When the cesium cerium neodymium sulfide Cs$_{4}$Ce$_{3}$NdS$_{8}$ (#166) is calculated with r2SCAN+rVV10, the net moment without the 4f moments of Nd is 3 μB per formula unit and the magnetisation without the 4f moments of Nd is 0.070 T. When CaNiIn6 (P4/mmm) is calculated with r2SCAN, the interband ε2 (3 eV) is 13 and the interband ε2 (5 eV) is 4.0.